* MgSc4Zr (space group P4/mmm, tetragonal): PBEsol density of states within about 0.2 eV of the Fermi level 1.456 states/eV per atom, shear modulus (Hill average) 31.65 GPa, Young's modulus (Hill average) 80.61 GPa, elastic constant C11 109.3 GPa, elastic constant C12 18.56 GPa, elastic constant C13 49.42 GPa
* MgTiO3(01-12)/GaP(110) junction: r2SCAN+rVV10 work of separation 0.577 J/m², shortest distance across 1.95 Å, interface dipole -1.00 eV
* 2H-molybdenum(IV) sulfide (space group P63/mmc, hexagonal), rhenium substitutional on molybdenum, at the chemical potential limit most favorable to the defect: r2SCAN+rVV10 with HSE06 band edges formation energy with Fermi level in mid gap 0.72 eV
* Y2BiO2(101)/CuBSe2(110) junction: r2SCAN+rVV10 shortest distance across 2.10 Å, interface dipole -2.11 eV
* SrTeSe2 (space group Pm, monoclinic), strontium vacancy defect, 1a (0, 0, 0), allowed μi giving the lowest defect ΔHf: r2SCAN+rVV10 with HSE06 band edges (remark: further charges may be stable) formation energy with Fermi level in mid gap 0.61 eV
* Hf3PdCoCuAl3 (space group P-6, hexagonal): PBEsol volume 15.9 Å³/atom
* Mg14InBi (space group P-6m2, hexagonal), neutral magnesium vacancy defect (next to 2 In and 10 Mg), simulation box of 48 atoms: HSE06 (remark: doubtful) density of states within about 0.4 eV of the Fermi level 0.340 states/eV per atom
* NiSc7Cl12 (space group R-3): HSE06 computed band gap 0.96 eV
* Na2Ba2UO2S4 (space group P-1, triclinic), fluorine substitutional on sulfur, Wyckoff 2i, at 0.32 0.66 0.82 in direct coordinates: DD-RSH-CAM transition level above valence band (+1/0) 1.13 eV, transition level below conduction band (+1/0) 2.53 eV
* Y2FeSn4 (space group Amm2, orthorhombic): r2SCAN electrons per atom (filled shells, Sn 5p) 2.8, band centre from the Fermi level (filled shells, Sn 5p) -2.94 eV
* V6PtIn (space group Pm-3): r2SCAN mean Bader charge (V) 0.57 e, mean Bader charge (Pt) -2.27 e, mean Bader charge (In) -1.14 e
* La2BiRhO6 (space group P21/c, monoclinic): r2SCAN elastic constant (C44) 50.5 GPa, elastic constant (C55) 31.7 GPa, elastic constant (C66) 78.6 GPa, elastic constant (C15) -2.4 GPa, elastic constant (C25) 11.7 GPa, elastic constant (C35) -3.0 GPa
* Ba2Au3ZnSb4 (space group P-4m2, tetragonal): r2SCAN+rVV10 wavelength (dip in reflectance) 600 nm, reflectance (dip in reflectance) 45 %
* OsSb2 (osmium diantimonide) (space group Pnnm, orthorhombic), temperature: 300 K: r2SCAN frequency below which heat is carried (50%) 79 cm-1, frequency below which heat is carried (90%) 158 cm-1
* La3CuSiS7 (space group P63, hexagonal), antisite copper on the silicon sublattice: HSE06 (remark: further charges may be stable) transition level above valence band (0/-2) 1.04 eV, transition level below conduction band (0/-2) 1.63 eV, transition level above valence band (-2/-3) 1.62 eV, transition level below conduction band (-2/-3) 1.05 eV
* Y6Sb2PTe3 (space group C2/m, monoclinic): r2SCAN+rVV10 bulk modulus 68 GPa